First-principles data

- Cu₂TeS (Cmc2₁): HSE06 volume of the conventional unit cell 339.0 Å³, number of atoms in the cell 16
- InAl₅As₄Bi₂ (P3m1): PBEsol volume of the conventional unit cell 316.4 Å³, number of atoms in the cell 12
- MoRh8 (C2/m): r2SCAN volume of the conventional unit cell (Z = 2) 249.8 Å³
- Li2Hg2Zn (P4/m): r2SCAN volume of the conventional unit cell (10 atoms) 172.8 Å³, volume per atom 17.28 Å³
- Ti4NbGa3 (I4/mmm): LAK volume of the conventional unit cell 266.8 Å³, number of atoms in the cell 16
- Fe4Ni5 (I4/m): EAM (force field) (remark: doubtful) volume of the conventional unit cell 206.5 Å³, number of atoms in the cell 18
- MnRu2Sn (P4/mmm): r2SCAN volume of the conventional unit cell (4 atoms) 60.00 Å³
- SnSi₅C₆ (P3m1): PBEsol volume of the conventional unit cell (12 atoms) 134.7 Å³, volume per atom 11.22 Å³
- La₂Mg₂Sb₂O (I4/mmm): r2SCAN volume of the conventional unit cell (Z = 2) 328.6 Å³
- Ag7AsS6 (P213): r²SCAN+rVV10 volume of the conventional unit cell 1131 Å³, number of formula units Z 4
- scandium chromium oxide ScCrO₃ (R3c): r2SCAN volume of the conventional unit cell (hexagonal axes) 315.3 Å³, number of atoms in the cell 30
- intermetallic LiAg₄ (Immm): r2SCAN volume of the conventional unit cell 168.0 Å³, number of atoms in the cell 10, volume per atom 16.80 Å³
- intermetallic TiTa₄Mn₅ (P4/mmm): PBEsol volume of the conventional unit cell 136.4 Å³, number of formula units Z 1, volume per atom 13.64 Å³
- sodium nickel oxide Na₂Ni₃O₅ (P1̄): r²SCAN+U volume of the conventional unit cell (20 atoms) 191.6 Å³
- scandium rhodium indium silicide Sc₃RhIn₃Si₂ (P6̄2m): BEEF-vdW volume of the conventional unit cell 177.9 Å³, number of formula units Z 1
- titanium niobium carbide Ti₃Nb₂C₄ (C2/m): r2SCAN volume of the conventional unit cell (Z = 2) 209.7 Å³
- Cd₃MgS₂Se₂ (R3̄m): MACE-MPA-0 (machine-learned potential) volume of the conventional unit cell (hexagonal axes) 516.6 Å³, number of atoms in the cell 24, volume per atom 21.52 Å³
- zinc indium tin nitride ZnIn₂SnN₄ (I4̄2m): HSE06 volume of the conventional unit cell 231.5 Å³, number of atoms in the cell 16
- rhodium vanadium oxide RhVO₄ (I4₁md): r²SCAN+rVV10 volume of the conventional unit cell (Z = 4) 241.1 Å³
- B3NP2 (Imm2): PET-OMat-S (machine-learned potential) volume of the conventional unit cell (Z = 2) 116.0 Å³
- Fe₆NbGe₄Si₂ (P6/mmm): PET-OMat-S (machine-learned potential) volume of the conventional unit cell 168.0 Å³, number of atoms in the cell 13, volume per atom 12.92 Å³
- TiNiAl6 (C2): r2SCAN volume of the conventional unit cell (Z = 6) 708.2 Å³, volume per atom 14.75 Å³
- intermetallic PdIr (R3̄m): PBEsol volume of the conventional unit cell (hexagonal axes, 12 atoms) 171.2 Å³, volume per atom 14.27 Å³
- yttrium bismuth indium oxide Y₂BiInO₇ (P1̄): r2SCAN volume of the conventional unit cell (22 atoms) 295.7 Å³, volume per atom 13.44 Å³
- SnGeSe₂ (Cm): LDA volume of the conventional unit cell 448.4 Å³, number of atoms in the cell 16
- Sr3Al2O6 (P21/c): r²SCAN+rVV10 volume of the conventional unit cell (44 atoms) 724.2 Å³
- Zn2InGaAs2S2 (Pm): r2SCAN volume of the conventional unit cell (8 atoms) 180.2 Å³
- gallium telluride Ga₂Te₅ (I4/m): PBE volume of the conventional unit cell (14 atoms) 469.1 Å³
- rubidium sodium copper sulfide RbNa₂CuS₂ (I4/mmm): optB88-vdW volume of the conventional unit cell (Z = 2) 328.7 Å³
- gadolinium titanium oxide Gd₇Ti₅O₂₀ (Pmc2₁): r2SCAN volume of the conventional unit cell 865.3 Å³, number of formula units Z 2
- barium strontium gallium oxide BaSr₂GaO (P4/mmm): r²SCAN+rVV10 volume of the conventional unit cell 141.1 Å³, number of atoms in the cell 5
- intermetallic ZrNiCu₄ (F4̄3m): HSE06 volume of the conventional unit cell 317.4 Å³, number of formula units Z 4, volume per atom 13.22 Å³